Simulation summary

r2SCAN+rVV10 with HSE06 band edges gives substitutional As on the Ge site in cristobalite-like germanium diselenide [I-42d, #122] (in the growth that favours it most) a defect formation energy at mid-gap of 0.88 eV.

r2SCAN with HSE06 band edges predicts that a N monovacancy in tetragonal Li8N2Te [I4_1md, #109] (in the growth that favours it most) has a defect formation energy at mid-gap of 0.82 eV.

r2SCAN with HSE06 band edges predicts that P vacancy in Ga3AlP4 [P-43m] (in the growth that favours it most) (remark: further charges may be stable) has a defect formation energy at mid-gap of 3.04 eV.

r2SCAN+rVV10 with HSE06 band edges gives Zn on the Sb site in orthorhombic Ba2Sb2Zn [Ibam, #72] (in the growth that favours it most) a defect formation energy at mid-gap of 1.76 eV.

r2SCAN with HSE06 band edges predicts that a S monovacancy in pyrite-type CdS2 (in the growth that favours it most) has a defect formation energy at mid-gap of 0.84 eV.

r2SCAN with HSE06 band edges predicts that the N self-interstitial in 4H-aluminum nitride [P6_3mc, #186] (in the growth that favours it most) (remark: further charges may be stable) has a defect formation energy at mid-gap of 5.84 eV.

r2SCAN+rVV10 with HSE06 band edges predicts that Se vacancy in PtTeSe4 [C2/m] (site 4i at 0.13 0 0.35, in the growth that favours it most) (remark: further charges may be stable) has a defect formation energy at mid-gap of 0.85 eV.

r2SCAN with HSE06 band edges predicts that substitutional Tm on the Ga site in chalcopyrite Ga0.5Al0.5As (in the growth that favours it most) has a defect formation energy at mid-gap of 1.96 eV.

r2SCAN+rVV10 with HSE06 band edges predicts that substitutional Al on the Ge site in monoclinic Cu2GeHgSe2Te2 [C2, #5] (in the growth that favours it most) has a defect formation energy at mid-gap of 0.60 eV.

r2SCAN with HSE06 band edges gives a Ca monovacancy in orthorhombic dicalcium germanide (site 4c at 0.02 0.25 0.18, in the growth that favours it most) a defect formation energy at mid-gap of 1.10 eV.

r2SCAN+rVV10 with HSE06 band edges gives interstitial Ge in GeO [Pca21] (in the growth that favours it most) a defect formation energy at mid-gap of 2.81 eV.

r2SCAN with HSE06 band edges predicts that substitutional Tb on the Ho site in M-type holmium tantalate (in the growth that favours it most) has a defect formation energy at mid-gap of -0.03 eV.

r2SCAN with HSE06 band edges gives Ho on the Li site in monoclinic B3HoLi6O9 [P2_1/c, #14] (site 4e at 0.43 0.0 0.32, in the growth that favours it most) (remark: further charges may be stable) a defect formation energy at mid-gap of 1.12 eV.

r2SCAN with HSE06 band edges gives N on the Zn site in cubic N12OP6Zn4 [I-43m, #217] (in equilibrium with the phases into which the crystal would decompose) a defect formation energy at mid-gap of 6.94 eV.

r2SCAN with HSE06 band edges predicts that Ba vacancy in BaZn3Sn4O12 [Im-3] (in the growth that favours it most) (remark: further charges may be stable) has a defect formation energy at mid-gap of 2.13 eV.

r2SCAN+rVV10 with HSE06 band edges predicts that the Se self-interstitial in Er2MgSe4 spinel (in the growth that favours it most) has a defect formation energy at mid-gap of 1.18 eV.

r2SCAN with HSE06 band edges predicts that substitutional Al on the Zr site in hexagonal N2SeZr2 [P6_3/mmc, #194] (in the growth that favours it most) has a defect formation energy at mid-gap of 2.19 eV.

r2SCAN with HSE06 band edges gives interstitial O in BaMo3O10 [P21/c] (in the growth that favours it most) a defect formation energy at mid-gap of 2.28 eV.

r2SCAN with HSE06 band edges predicts that the As self-interstitial in CuPt-ordered GaAs0.5P0.5 [R3m, #160] (in the growth that favours it most) has a defect formation energy at mid-gap of 3.86 eV.

r2SCAN+rVV10 with HSE06 band edges gives Se on the Cd site in tetragonal ordered Mg0.2Cd0.8Se [I-4, #82] (in the growth that favours it most) a defect formation energy at mid-gap of 1.67 eV.

r2SCAN with HSE06 band edges predicts that substitutional Cl on the O site in monoclinic GeO6Si2 [C2/c, #15] (site 8f at 0.11 0.12 0.55, in the growth that favours it most) has a defect formation energy at mid-gap of 1.75 eV.

r2SCAN with HSE06 band edges predicts that interstitial Fr in FrSc(SeO4)2 [P-3] (in equilibrium with the phases into which the crystal would decompose) has a defect formation energy at mid-gap of 1.69 eV.

r2SCAN with HSE06 band edges gives interstitial H in monoclinic sodium thiosulphate (Na2S2O3) [P2_1/c, #14] (in the growth that favours it most) a defect formation energy at mid-gap of 1.25 eV.

r2SCAN+rVV10 with HSE06 band edges predicts that interstitial H in Mg2ZnTe3 [Cc] (in the growth that favours it most) has a defect formation energy at mid-gap of 1.70 eV.

r2SCAN with HSE06 band edges gives interstitial H in monoclinic Ga4MgO7 [C2/c, #15] (in the growth that favours it most) a defect formation energy at mid-gap of 0.03 eV.

r2SCAN+rVV10 with HSE06 band edges gives Se on S's site in Mg4Se3S [Pmn21] (in the growth that favours it most) a defect formation energy at mid-gap of -0.07 eV.

r2SCAN with HSE06 band edges gives substitutional C on the O site in rhombohedral lithium niobite (LiNbO2) [R3m, #160] (site 3a at 0 0 0.59, in the growth that favours it most) a defect formation energy at mid-gap of 1.91 eV.

r2SCAN+rVV10 with HSE06 band edges predicts that interstitial H in tetragonal AgCu2NbSe4 [P-42m, #111] (in the growth that favours it most) has a defect formation energy at mid-gap of 2.08 eV.

r2SCAN with HSE06 band edges gives an In monovacancy in cubic Ge2In6O9Pt [Fm-3m, #225] (in the growth that favours it most) a defect formation energy at mid-gap of 2.08 eV.

r2SCAN+rVV10 with HSE06 band edges predicts that substitutional F on the Se site in rhombohedral BiSe3Si [R-3, #148] (in the growth that favours it most) (remark: further charges may be stable) has a defect formation energy at mid-gap of 1.00 eV.

r2SCAN with HSE06 band edges predicts that interstitial Cu in cubic carbon (C) [Fd-3m, #227] (in the growth that favours it most) has a defect formation energy at mid-gap of 17.19 eV.

r2SCAN with HSE06 band edges gives In on the Cu site in tetragonal CuIn2PS2 [I-4m2, #119] (in the growth that favours it most) (remark: further charges may be stable) a defect formation energy at mid-gap of 0.16 eV.